Calculated properties

| Crystal | Space group | Theory | Result |
|---|---|---|---|
| orthorhombic In2GaAlAs4 | Pmm2, orthorhombic | PET-MAD-S 1.6 (machine-learned potential) | cell volume V 204.2 Å³; number of formula units Z 1 |
| monoclinic Cd4Hg2Se4TeS | Cm, monoclinic | DFT-r2SCAN | cell volume V (Z = 2) 706.6 Å³ |
| monoclinic ordered Cd0.8Hg0.2Se0.2Te0.8 | Cm, monoclinic | DFT-PBEsol | cell volume V 658.5 Å³; number of atoms in the cell 20; volume per atom 32.93 Å³ |
| Ag2HgSiSe4 | Pmn21 | DFT (LDA) | cell volume V 391.0 Å³; number of atoms in the cell 16; volume per atom 24.44 Å³ |